Computed values

Ge3Si in P-4m2, Ge 3d5/2 core level; HSE06 hybrid DFT; VBM-referenced binding energy (BE): 28.84 eV
Ga8O5(BO4)(BO3)3 in Cm; r2SCAN meta-GGA; Frohlich constant for electrons: 1.89; stabilisation energy of the electron polaron: 146 meV; polaron effective mass m*p (electron): 0.61 m₀; hole Fröhlich coupling constant: 13.8; effective LO phonon energy ħω_LO: 75 meV
orthorhombic Ag2HgSiTe2Se2 in #42; r²SCAN+rVV10 (remark: has imaginary modes); maximum imaginary frequency in the phonon spectrum (given as negative): -16 cm^-1
Zn2AuInTe4 in Pc, temperature: 300; r²SCAN+rVV10; lattice thermal conductivity κL in the c direction at room temperature from the phonon BTE with the r2SCAN functional: 0.83 W/m·K
CrV3(PO4)6 in R3; r²SCAN+U; slope of Eg versus pressure: -4.7 meV/GPa; calculated slope of Eg versus the natural logarithm of volume: 0.30 eV; calculated aV (lowest direct gap): 0.48 eV; log-log slope of magnetic moment versus volume: 0.14; bulk modulus −V(∂P/∂V): 63.4 GPa
monoclinic Tl3InP2Bi2 in #5; optB88-vdW; density of states within about 0.2 eV of the Fermi energy: 0.115 states/eV per atom
cubic LiSbSe2 in #227; r²SCAN+rVV10; total magnetic moment per atom: 0.00 μB/atom
monoclinic Fe2Ga2Te5 in #5; r²SCAN+rVV10; ΔHf: -0.23 eV atom⁻¹
orthorhombic HgBeF4 in #31; r2SCAN meta-GGA; cell volume per atom: 12.3 Å³ per atom
tetragonal LiIn2SbTe2 in #119; GGA-PBEsol; C13: 23.57 GPa; C33: 35.91 GPa; C44: 14.66 GPa; Hill-averaged Poisson ratio: 0.312; longitudinal sound velocity vl (polycrystalline): 3.060 km s⁻¹; polycrystalline shear wave velocity: 1.599 km s⁻¹
tetragonal Ba2SrCaO4 in #123; HSE06 hybrid DFT; bulk elastic modulus: 86 GPa
triclinic copper(II) tantalate (CuTa2O6) in #2; r2SCAN meta-GGA; energy above the ground-state hull: 62 meV atom⁻¹; cohesive energy Ec: 6.61 eV atom⁻¹; ρ: 7.75 g/cc; ΔHf (incl. SOC): -2.510 eV atom⁻¹
corundum (aluminum oxide), C-vacancy pair (C_Al–Vac_O); HSE06 hybrid DFT (remark: C_Al–v_O(-2) can rearrange into a lower defect; C_Al–v_O(-4) can rearrange into a lower defect; C_Al–v_O(-4) may not be converged; C_Al–v_O can rearrange into a lower defect; the host may rearrange around C_Al–v_O(-4)); (-2/-4) thermodynamic transition level above the valence band edge: 6.92 eV; (-2/-4) thermodynamic transition level below the conduction band edge: 1.19 eV
orthorhombic ZnGaAl4 in #63; r2SCAN meta-GGA; absorption cross section per unit volume of a small sphere in water from 400 to 700 nm: 3.9 μm²/μm³; absorption cross section per unit volume of a small sphere in water from 700 to 1350 nm: 1.0 μm²/μm³
monoclinic KGd(CO3)2 in #15; r2SCAN meta-GGA; F_vib(50 K): 97 meV atom⁻¹; F_vib(100 K): 94 meV atom⁻¹; F_vib(200 K): 83 meV atom⁻¹; F_vib(298 K): 64 meV atom⁻¹; F_vib(600 K): -23 meV atom⁻¹; F_vib(1000 K): -189 meV atom⁻¹
silicon (Si), C-P pair (C_Si–P_Si); HSE06 hybrid DFT; total magnetic moment in charge state +1: 0 μB; total magnetic moment in charge state 0: 1 μB; total magnetic moment in charge state -1: 0 μB